Computed values

According to r²SCAN+rVV10, Zn(H2PO2)2 (space group Pmma) has an isochoric molar heat capacity at 50 K of 33 J/(mol K), an isochoric molar heat capacity at 100 K of 74 J/(mol K), an isochoric molar heat capacity at 200 K of 117 J/(mol K), an isochoric molar heat capacity at 298 K of 145 J/(mol K), an isochoric molar heat capacity at 600 K of 202 J/(mol K) and an isochoric molar heat capacity at 1000 K of 236 J/(mol K).
According to r²SCAN, harmonic, at constant volume, alpha-Al3Y has a r2SCAN harmonic phonon heat capacity at 298 K of 90.0 J/(mol K).
At the PBEsol level, the Zr-Al-Ga compound ZrAl2Ga (space group I4/mmm) shows a lowest zone-center optical phonon frequency (negative if imaginary) of 78.15 cm⁻¹, a mean coefficient of linear thermal expansion at T = 300 K of 10.29 ×10⁻⁶ K⁻¹, a basal-plane linear expansion coefficient α_⊥ at 300 K of 10.14 ×10⁻⁶ K⁻¹, a linear thermal expansion coefficient parallel to the c axis at 300 K of 10.58 ×10⁻⁶ K⁻¹, an overall Grueneisen parameter (T = 300 K) of 1.523 and a C_p(300 K) of 93.76 J/(mol K).
According to PBEsol+DMFT, the Co-Ag-Al compound Co2AgAl (space group P3m1) (uniaxial [1-100] strain of -1%) has a Sommerfeld coefficient γ of 59.88 mJ/(mol K²).
According to r2SCAN, the La-Pt-Ag-Au compound La4PtAgAu2 (space group R-3m) has a hull distance of 60 meV atom⁻¹, a cohesive energy of 4.68 eV per atom, a density of states at the Fermi level of 0.86 per eV per atom, a bare Sommerfeld coefficient of 16.16 mJ/(mol K²), a ρ_calc of 9.84 g/cm³ and a formation energy per atom including spin-orbit coupling of -0.789 eV per atom.
According to r2SCAN, barium ruthenium osmium oxide (Ba2RuOsO6) (space group R-3m) has a hull distance of 7 meV atom⁻¹, a cohesive energy of 5.57 eV per atom, a density of states at the Fermi level of 0.25 per eV per atom, a bare Sommerfeld coefficient of 6.0 mJ/(mol K²), a ρ_calc of 8.04 g/cm³ and a formation energy per atom including spin-orbit coupling of -2.018 eV per atom.
At the r2SCAN level, the In-Ga-Sn compound In12Ga2Sn5 (space group C2/m) shows a cohesive energy of 2.59 eV per atom, a density of states at the Fermi level of 0.47 per eV per atom, a bare Sommerfeld coefficient of 21.1 mJ/(mol K²), a ρ_calc of 6.89 g/cm³ and a formation energy per atom including spin-orbit coupling of 0.079 eV per atom.
At the PBEsol+DMFT level, the Ni-Pd-Au-Sn compound NiPdAu2Sn8 (space group I4/mmm) shows a Sommerfeld coefficient γ of 12.49 mJ/(mol K²).
According to r²SCAN+U, lithium nickel oxide (LiNiO2) (space group C2/m) has a phonon entropy at 50 K of 1.2 J/(mol K), a phonon entropy at 100 K of 8.4 J/(mol K), a phonon entropy at 200 K of 34.4 J/(mol K), a phonon entropy at 298 K of 60.8 J/(mol K), a phonon entropy at 600 K of 120.0 J/(mol K) and a phonon entropy at 1000 K of 168.8 J/(mol K).
According to PBEsol+DMFT, titanium chromium aluminum carbide (TiCr2AlC2) (space group P63/mmc) (uniaxial [0001] strain of +1%) has a Sommerfeld coefficient γ of 17.598 mJ/(mol K²).
According to r2SCAN, the La-Y-Sn compound La3Y2Sn3 (space group P63/mcm) has a hull distance of 15 meV atom⁻¹, a cohesive energy of 4.57 eV per atom, a density of states at the Fermi level of 0.53 per eV per atom, a bare Sommerfeld coefficient of 10.08 mJ/(mol K²), a ρ_calc of 6.13 g/cm³ and a formation energy per atom including spin-orbit coupling of -0.841 eV per atom.
At the r2SCAN level, Sr2YAg5S6 (space group C2/m) shows an isochoric molar heat capacity at 50 K of 140 J/(mol K), an isochoric molar heat capacity at 100 K of 241 J/(mol K), an isochoric molar heat capacity at 200 K of 312 J/(mol K), an isochoric molar heat capacity at 298 K of 332 J/(mol K), an isochoric molar heat capacity at 600 K of 344 J/(mol K) and an isochoric molar heat capacity at 1000 K of 347 J/(mol K).
According to PBEsol, Ru (space group Fm-3m) has a mean coefficient of linear thermal expansion at T = 300 K of 7.580 ×10⁻⁶ K⁻¹, an overall Grueneisen parameter (T = 300 K) of 2.598, a C_p(300 K) of 24.67 J/(mol K) and a S(298.15 K) of 31.11 J/(mol K). Experiment gives Ru (P63/mmc) a linear thermal expansion coefficient of 6.4 10⁻⁶/K (298 K) and a standard entropy of 6.82 cal/(mol K) (298 K, low-temperature calorimetry). Experiment gives Ru (hcp, P63/mmc) a heat capacity of 24.1 J/(mol K) (at 0 or 20 C, source inconsistent).
According to r2SCAN, LiEu2(CN2)Br3 (space group Fd-3m) has a phonon entropy at 50 K of 54.9 J/(mol K), a phonon entropy at 100 K of 132.3 J/(mol K), a phonon entropy at 200 K of 241.2 J/(mol K), a phonon entropy at 298 K of 315.0 J/(mol K), a phonon entropy at 600 K of 454.5 J/(mol K) and a phonon entropy at 1000 K of 562.5 J/(mol K).
According to PBEsol+DMFT, the W-Mo-Pt compound W2MoPt (space group Pmmm) has a Sommerfeld coefficient γ of 7.432 mJ/(mol K²).
According to r²SCAN+U, BiFeO3 (space group C2/c) has an isochoric molar heat capacity at 50 K of 22.0 J/(mol K), an isochoric molar heat capacity at 100 K of 47.5 J/(mol K), an isochoric molar heat capacity at 200 K of 85.0 J/(mol K), an isochoric molar heat capacity at 298 K of 102.5 J/(mol K), an isochoric molar heat capacity at 600 K of 118.0 J/(mol K) and an isochoric molar heat capacity at 1000 K of 122.5 J/(mol K).
According to r2SCAN, the Zr-Pt-Zn-In compound ZrPtZnIn (space group F-43m) has a hull distance of 95 meV atom⁻¹, a cohesive energy of 4.44 eV per atom, a density of states at the Fermi level of 0.36 per eV per atom, a bare Sommerfeld coefficient of 3.40 mJ/(mol K²), a ρ_calc of 10.83 g/cm³ and a formation energy per atom including spin-orbit coupling of -0.616 eV per atom.
At the r2SCAN level, the Nb-Pd-In compound Nb2Pd9In (space group P4/mmm) shows a hull distance of 44 meV atom⁻¹, a cohesive energy of 4.79 eV per atom, a density of states at the Fermi level of 0.76 per eV per atom, a bare Sommerfeld coefficient of 21.6 mJ/(mol K²) and a ρ_calc of 11.22 g/cm³.
At the r²SCAN+U level, CaFe2O2(PO4)2 (space group Fddd) shows a hull distance of 118 meV atom⁻¹, a density of states at the Fermi level of 0.03 per eV per atom, a bare Sommerfeld coefficient of 1.1 mJ/(mol K²) and a ρ_calc of 3.80 g/cm³.
According to PBEsol+DMFT, the Rh-Co compound Rh2Co3 (space group I4/mmm) has a Sommerfeld coefficient γ of 62.15 mJ/(mol K²).
At the PBEsol+DMFT level, the Ti-Ag compound TiAg5 (space group Cmmm) (at the lattice parameters of MnAg5) shows a Sommerfeld coefficient γ of 26.088 mJ/(mol K²).
At the r2SCAN level, LaYZn2Ge2 (space group P63/mmc) shows a hull distance of 33 meV atom⁻¹, a cohesive energy of 3.90 eV per atom, a density of states at the Fermi level of 0.42 per eV per atom, a bare Sommerfeld coefficient of 5.94 mJ/(mol K²) and a ρ_calc of 6.44 g/cm³.
According to r²SCAN+rVV10, lead hafnium sulfide (PbHfS3) (space group Pnma) has a phonon entropy at 50 K of 30.5 J/(mol K), a phonon entropy at 100 K of 69.0 J/(mol K), a phonon entropy at 200 K of 132.5 J/(mol K), a phonon entropy at 298 K of 176.5 J/(mol K), a phonon entropy at 600 K of 260.0 J/(mol K) and a phonon entropy at 1000 K of 323.0 J/(mol K).
At the PBEsol+DMFT level, Hf4TiN4 (space group I4/m) shows a Sommerfeld coefficient γ of 12.564 mJ/(mol K²).